With r2SCAN with HSE06 band edges, we obtain for nitrogen at the oxygen position (NO) in beta-lithium orthotantalate (crystallographic site 8f, atomic coordinates (0.17, 0.38, 0.86)) a zero-phonon line for electron capture in charge state 0 of 4.11 eV, a structural relaxation energy after a defect of charge 0 captures an electron of 1.37 eV, an average phonon energy ⟨ħω⟩ for electron trapping at a defect of charge 0 of 67 meV, a lower bound on the Huang–Rhys factor S for electron capture in charge state 0 of 20.4, a classical barrier for nonradiative electron capture in the 0 charge state of 1.37 eV and an emission maximum assuming radiative electron capture by a center of charge 0 of 2.74 eV.
Calculations on the germanium self-interstitial (Ge(i)) in ordered Sr0.5Ca1.5Ge (space group #26) with r2SCAN with HSE06 band edges (remark: further charges may be stable) yield a 0–0 transition energy for hole capture starting from charge state 0 of 0.42 eV, a Franck–Condon shift for hole capture at charge 0 of 0.14 eV, an average phonon energy for hole capture in charge state 0 of 24 meV, a lower bound to the Huang-Rhys S factor for hole capture at a centre in charge state 0 of 5.9, a classical barrier for nonradiative hole capture in charge state 0 of 0.14 eV and a luminescence band maximum for radiative capture of a hole by the defect with charge 0 of 0.28 eV.
Calculations on the sulfur self-interstitial (S(i)) in cadmium sulphide (space group #186) with r2SCAN+rVV10 with HSE06 band edges yield a zero-phonon line for electron capture in charge state +1 of 1.57 eV, a structural relaxation energy after a defect of charge +1 captures an electron of 0.44 eV, an average phonon energy ⟨ħω⟩ for electron trapping at a defect of charge +1 of 33 meV, a classical barrier for nonradiative electron capture in the +1 charge state of 0.73 eV, an emission maximum assuming radiative electron capture by a center of charge +1 of 1.13 eV and a luminescence band width at room temperature for capture of an electron by the defect with charge +1 of 0.38 eV.
Calculations on interstitial F in Ba(AsF6)F (space group P-1) with r2SCAN with HSE06 band edges yield a zero-phonon line for electron capture in charge state 0 of 4.19 eV, a structural relaxation energy after a defect of charge 0 captures an electron of 2.02 eV, an average phonon energy ⟨ħω⟩ for electron trapping at a defect of charge 0 of 48 meV, a lower bound on the Huang–Rhys factor S for electron capture in charge state 0 of 41.8, a classical barrier for nonradiative electron capture in the 0 charge state of 0.59 eV and an emission maximum assuming radiative electron capture by a center of charge 0 of 2.17 eV.
With r2SCAN+rVV10 with HSE06 band edges, we obtain for lithium at the cadmium position (LiCd) in ordered Mg0.75Cd0.25Te (space group #115) (remark: further charges may be stable) a zero-phonon line for electron capture in charge state 0 of 2.15 eV, a structural relaxation energy after a defect of charge 0 captures an electron of 0.44 eV, an average phonon energy ⟨ħω⟩ for electron trapping at a defect of charge 0 of 23 meV, a lower bound on the Huang–Rhys factor S for electron capture in charge state 0 of 19.1, a classical barrier for nonradiative electron capture in the 0 charge state of 1.70 eV and an emission maximum assuming radiative electron capture by a center of charge 0 of 1.72 eV.
With r2SCAN with HSE06 band edges, we obtain for a missing oxygen atom (Va(O)) in BaTa2V2O11 (space group #166) (crystallographic site 9d, x/a = 0.5, y/b = 0, z/c = 0.5) (remark: further charges may be stable; By its imaginary polar vibration the perfect crystal would distort at 0 K, and these numbers are for the undistorted form) a 0–0 transition energy for hole capture starting from charge state +1 of 3.23 eV, a Franck–Condon shift for hole capture at charge +1 of 1.21 eV, an average phonon energy for hole capture in charge state +1 of 90 meV, a lower bound to the Huang-Rhys S factor for hole capture at a centre in charge state +1 of 13.5, a classical barrier for nonradiative hole capture in charge state +1 of 0.84 eV and a luminescence band maximum for radiative capture of a hole by the defect with charge +1 of 2.02 eV.
With r2SCAN+rVV10 with HSE06 band edges, we obtain for V on Cu's site in sulvanite-type Cu3VTe4 (space group P-43m) a zero-phonon line for electron capture in charge state +1 of 0.67 eV, a structural relaxation energy after a defect of charge +1 captures an electron of 0.03 eV, an emission maximum assuming radiative electron capture by a center of charge +1 of 0.63 eV and a luminescence band width at room temperature for capture of an electron by the defect with charge +1 of 0.09 eV.
With r2SCAN+rVV10 with HSE06 band edges, we obtain for the silver self-interstitial (Ag(i)) in CsAgO (space group #139) a 0–0 transition energy for hole capture starting from charge state -1 of 1.99 eV, a Franck–Condon shift for hole capture at charge -1 of 0.29 eV, an average phonon energy for hole capture in charge state -1 of 35 meV, a lower bound to the Huang-Rhys S factor for hole capture at a centre in charge state -1 of 8.4, a classical barrier for nonradiative hole capture in charge state -1 of 2.49 eV and a luminescence band maximum for radiative capture of a hole by the defect with charge -1 of 1.70 eV.
With r2SCAN with HSE06 band edges, we obtain for oxygen at the phosphorus position (OP) in MgHgSi2P4 (space group #82) (remark: further charges may be stable) a 0–0 transition energy for hole capture starting from charge state -1 of 1.27 eV, a Franck–Condon shift for hole capture at charge -1 of 0.74 eV, an average phonon energy for hole capture in charge state -1 of 12 meV, a classical barrier for nonradiative hole capture in charge state -1 of 0.09 eV, a luminescence band maximum for radiative capture of a hole by the defect with charge -1 of 0.53 eV and a FWHM at room temperature of the luminescence from hole capture by a centre of charge -1 of 0.47 eV.
Calculations on chlorine at the oxygen position (ClO) in C18H32CdN6O8 (space group #5) (4c lattice site at (0.07, 0.29, 0.31) in reduced coordinates) with r2SCAN+rVV10 with HSE06 band edges yield a zero-phonon line for electron capture in charge state +1 of 3.22 eV, a structural relaxation energy after a defect of charge +1 captures an electron of 1.25 eV, an average phonon energy ⟨ħω⟩ for electron trapping at a defect of charge +1 of 111 meV, a classical barrier for nonradiative electron capture in the +1 charge state of 0.78 eV, an emission maximum assuming radiative electron capture by a center of charge +1 of 1.97 eV and a luminescence band width at room temperature for capture of an electron by the defect with charge +1 of 0.89 eV.
Calculations on a missing vanadium atom (Va(V)) in zircon scandium vanadate with r2SCAN with HSE06 band edges (remark: further charges may be stable) yield a zero-phonon line for electron capture in charge state +2 of 2.34 eV.
Calculations on H vacancy in CsRb2CdH5 (space group I4/mcm) (site 4c at 0 0 0) with r2SCAN with HSE06 band edges (remark: further charges may be stable) yield a 0–0 transition energy for hole capture starting from charge state 0 of 2.56 eV, a Franck–Condon shift for hole capture at charge 0 of 0.55 eV, an average phonon energy for hole capture in charge state 0 of 71 meV, a classical barrier for nonradiative hole capture in charge state 0 of 1.83 eV, a luminescence band maximum for radiative capture of a hole by the defect with charge 0 of 2.01 eV and a FWHM at room temperature of the luminescence from hole capture by a centre of charge 0 of 0.50 eV.
With r2SCAN with HSE06 band edges, we obtain for a missing nitrogen atom (VN) in Mg2GaSbN4 (space group #31) (2a (0, 0.34, 0.13)) (remark: further charges may be stable) a zero-phonon line for electron capture in charge state +2 of 2.48 eV, a structural relaxation energy after a defect of charge +2 captures an electron of 0.64 eV, an average phonon energy ⟨ħω⟩ for electron trapping at a defect of charge +2 of 49 meV, a lower bound on the Huang–Rhys factor S for electron capture in charge state +2 of 13.2, a classical barrier for nonradiative electron capture in the +2 charge state of 1.30 eV and an emission maximum assuming radiative electron capture by a center of charge +2 of 1.83 eV.
With r2SCAN with HSE06 band edges, we obtain for niobium at the titanium position (NbTi) in NaCuTiS3 (space group #62) a 0–0 transition energy for hole capture starting from charge state 0 of 0.54 eV, a Franck–Condon shift for hole capture at charge 0 of 0.21 eV, a luminescence band maximum for radiative capture of a hole by the defect with charge 0 of 0.33 eV and a FWHM at room temperature of the luminescence from hole capture by a centre of charge 0 of 0.24 eV.
With r2SCAN+rVV10 with HSE06 band edges, we obtain for phosphorus at the selenium position (PSe) in RbAgSe4 (space group #19) (4a (0.14, 0.36, 0.82)) a 0–0 transition energy for hole capture starting from charge state -1 of 1.04 eV, a Franck–Condon shift for hole capture at charge -1 of 0.28 eV, an average phonon energy for hole capture in charge state -1 of 19 meV, a lower bound to the Huang-Rhys S factor for hole capture at a centre in charge state -1 of 14.3, a classical barrier for nonradiative hole capture in charge state -1 of 0.52 eV and a luminescence band maximum for radiative capture of a hole by the defect with charge -1 of 0.76 eV.
With r2SCAN+rVV10 with HSE06 band edges, we obtain for Zr vacancy in 1T-ZrSe2 (space group P-3m1) a zero-phonon line for electron capture in charge state -1 of 0.59 eV, a structural relaxation energy after a defect of charge -1 captures an electron of 0.19 eV, an emission maximum assuming radiative electron capture by a center of charge -1 of 0.40 eV and a luminescence band width at room temperature for capture of an electron by the defect with charge -1 of 0.23 eV.
Calculations on a missing oxygen atom (VO) in K2NiF4-type calcium orthogermanate (atomic position 4e: 0, 0, 0.16) with r2SCAN with HSE06 band edges (remark: further charges may be stable) yield a 0–0 transition energy for hole capture starting from charge state 0 of 2.82 eV, a Franck–Condon shift for hole capture at charge 0 of 2.24 eV, an average phonon energy for hole capture in charge state 0 of 32 meV, a lower bound to the Huang-Rhys S factor for hole capture at a centre in charge state 0 of 70.8 and a classical barrier for nonradiative hole capture in charge state 0 of 0.04 eV.
Calculations on lanthanum at the calcium position (LaCa) in Ca4NiO6 (space group #167) (atomic position 18e: 0.37, 0, 0.25) with r2SCAN with HSE06 band edges (remark: further charges may be stable) yield a 0–0 transition energy for hole capture starting from charge state 0 of 2.11 eV, a Franck–Condon shift for hole capture at charge 0 of 0.73 eV, an average phonon energy for hole capture in charge state 0 of 55 meV, a lower bound to the Huang-Rhys S factor for hole capture at a centre in charge state 0 of 13.1, a classical barrier for nonradiative hole capture in charge state 0 of 0.66 eV and a luminescence band maximum for radiative capture of a hole by the defect with charge 0 of 1.38 eV.
Calculations on a missing silicon atom (VSi) in Bi2Si3O9 (space group #176) with r2SCAN with HSE06 band edges yield a 0–0 transition energy for hole capture starting from charge state -4 of 2.64 eV, a Franck–Condon shift for hole capture at charge -4 of 0.95 eV, a luminescence band maximum for radiative capture of a hole by the defect with charge -4 of 1.69 eV and a FWHM at room temperature of the luminescence from hole capture by a centre of charge -4 of 0.55 eV.
Calculations on manganese at the platinum position (MnPt) in BaLa2PtO5 (space group #127) with r2SCAN with HSE06 band edges yield a zero-phonon line for electron capture in charge state +1 of 1.90 eV, a structural relaxation energy after a defect of charge +1 captures an electron of 0.70 eV, an average phonon energy ⟨ħω⟩ for electron trapping at a defect of charge +1 of 48 meV and an emission maximum assuming radiative electron capture by a center of charge +1 of 1.19 eV.
Calculations on antisite potassium on the holmium sublattice (KHo) in CsK2Ho(PO4)2 (space group #164) with r2SCAN with HSE06 band edges (remark: further charges may be stable) yield a zero-phonon line for electron capture in charge state -1 of 4.45 eV, a structural relaxation energy after a defect of charge -1 captures an electron of 1.61 eV, an average phonon energy ⟨ħω⟩ for electron trapping at a defect of charge -1 of 80 meV, a lower bound on the Huang–Rhys factor S for electron capture in charge state -1 of 20.2, a classical barrier for nonradiative electron capture in the -1 charge state of 1.26 eV and an emission maximum assuming radiative electron capture by a center of charge -1 of 2.84 eV.
With r2SCAN+rVV10 with HSE06 band edges, we obtain for chromium at the titanium position (CrTi) in Ba4TiSb4 (space group #137) (remark: further charges may be stable) a 0–0 transition energy for hole capture starting from charge state -1 of 0.61 eV, a Franck–Condon shift for hole capture at charge -1 of 0.20 eV, an average phonon energy for hole capture in charge state -1 of 15 meV, a lower bound to the Huang-Rhys S factor for hole capture at a centre in charge state -1 of 13.6, a classical barrier for nonradiative hole capture in charge state -1 of 0.21 eV and a luminescence band maximum for radiative capture of a hole by the defect with charge -1 of 0.41 eV.
With r2SCAN with HSE06 band edges, we obtain for silicon at the boron position (SiB) in sodium metathioborate (space group #167) a 0–0 transition energy for hole capture starting from charge state 0 of 1.86 eV, a Franck–Condon shift for hole capture at charge 0 of 1.30 eV, an average phonon energy for hole capture in charge state 0 of 29 meV, a lower bound to the Huang-Rhys S factor for hole capture at a centre in charge state 0 of 45.2 and a classical barrier for nonradiative hole capture in charge state 0 of 0.06 eV.
With r2SCAN with HSE06 band edges, we obtain for strontium at the silicon position (SrSi) in alpha-silicon nitride (space group #159) (6c lattice site at (0.08, 0.51, 0) in reduced coordinates) a zero-phonon line for electron capture in charge state -1 of 2.96 eV, a structural relaxation energy after a defect of charge -1 captures an electron of 0.87 eV, an average phonon energy ⟨ħω⟩ for electron trapping at a defect of charge -1 of 91 meV, a lower bound on the Huang–Rhys factor S for electron capture in charge state -1 of 9.5, a classical barrier for nonradiative electron capture in the -1 charge state of 1.26 eV and an emission maximum assuming radiative electron capture by a center of charge -1 of 2.09 eV.